First-principles data

Calculations on PdSnS3 (C2/m) with r2SCAN + SOC (remark: The undoped crystal's own electrons and holes change the coefficient by 10 μV/K or more up to 10¹⁸ per cm³ at 900 K, and the second set's often at heavier doping and lower temperature too. Those values hang on the gap, and on giving electrons and holes the same relaxation time. r2SCAN usually makes a gap too narrow. HSE06 gives these bands a gap of 1.97 eV) yield a Seebeck coefficient α at 600 K without doping of -512 μV K⁻¹ and a Seebeck coefficient α at 900 K without doping of -387 μV K⁻¹. Calculations on Ta6CoRh5 (Immm) with r2SCAN meta-GGA yield a density of states at the Fermi level of 0.76 per eV per atom.